First-principles data

1. monoclinic HfSSe2 (space group P21/m, No. 11): r²SCAN unit-cell volume (Z = 2) 185.5 Å³
2. tetragonal AgKPo (space group P4/nmm, No. 129): r²SCAN+rVV10 unit cell volume 190.7 Å³, number of formula units Z 2
3. hexagonal La3O (space group P6322, No. 182): r²SCAN volume of the unit cell 223.5 Å³, number of atoms in the cell 8
4. monoclinic AlAu (space group P21/m, No. 11): MACE-MPA-0 (machine-learned potential) (remark: doubtful) volume of the conventional unit cell 140.1 Å³, number of formula units Z 4
5. orthorhombic CGe3Si6 (space group Imm2, No. 44): r²SCAN cell volume 377.5 Å³, number of formula units Z 2
6. rhombohedral B6Si (space group R-3m, No. 166): r²SCAN volume of the unit cell (hexagonal axes) 392.3 Å³, number of atoms in the cell 42
7. Rb3CuSi4 (space group Ama2): r²SCAN cell volume (Z = 4) 1015 Å³
8. tetragonal CrMo4Ta3 (space group P4/mmm, No. 123): SevenNet-0 (machine-learned potential) volume of the unit cell 130.5 Å³, number of formula units Z 1
9. orthorhombic HfO8Zr3 (space group C222, No. 21): GGA-PBEsol volume of the conventional unit cell 339.0 Å³, number of formula units Z 2, volume per atom 14.12 Å³
10. orthorhombic Hg2K4PoSe (space group Amm2, No. 38): r²SCAN+rVV10 conventional cell volume (16 atoms) 583.7 Å³
11. CuP2 (space group P21/c): B3LYP cell volume (Z = 4) 206.4 Å³
12. rock-salt CaS (space group Fm-3m): HSEsol unit cell volume (8 atoms) 179.9 Å³, volume per atom 22.49 Å³
13. tetragonal La3Pd2 (space group I4/mmm, No. 139): SevenNet-l3i5 (machine-learned potential) (remark: doubtful: it relaxed to a cell whose proportions differ from the given one's by over 8%) unit cell volume 280.3 Å³, number of atoms in the cell 10
14. roquesite (CuInS2): r²SCAN volume of the unit cell (16 atoms) 338.9 Å³
15. B2 CoAl (space group Pm-3m): revTPSS volume of the unit cell 22.46 Å³, number of atoms in the cell 2, volume per atom 11.23 Å³
16. La2SnSe (space group R-3m): r²SCAN unit-cell volume (hexagonal axes) 390.1 Å³, number of atoms in the cell 12
17. BaSiF6 (space group R-3): r²SCAN cell volume (hexagonal axes, 24 atoms) 323.4 Å³
18. cubic Mn15Ni8Si6 (space group Fm-3m, No. 225): r²SCAN+rVV10 conventional cell volume (116 atoms) 1452 Å³
19. Ag2S (space group Pn-3m): r²SCAN cell volume V (6 atoms) 156.2 Å³, volume per atom 26.03 Å³
20. Ge2Te3 (space group R-3m): r²SCAN+rVV10 cell volume V (hexagonal axes) 413.6 Å³, number of formula units Z 3
21. C49 HfSi2 (space group Cmcm, No. 63): r²SCAN unit cell volume (12 atoms) 194.3 Å³
22. ZrC (space group P63/mmc): GGA-PBE unit cell volume 55.16 Å³, number of atoms in the cell 4, volume per atom 13.79 Å³
23. orthorhombic In2NbO8P (space group Amm2, No. 38): PET-MAD-S 1.6+D3(BJ) (machine-learned potential) unit cell volume 315.5 Å³, number of formula units Z 2, volume per atom 13.14 Å³
24. LiAuCl4 (space group C2/c): r²SCAN+rVV10 cell volume 546.7 Å³, number of atoms in the cell 24, volume per atom 22.78 Å³